Simulation summary

DFT (r2SCAN) gives CaSiN2 [I-42d] a hole mass (in the ab plane) of 1.2 m_e and a hole mass (along c) of 5.9 m_e.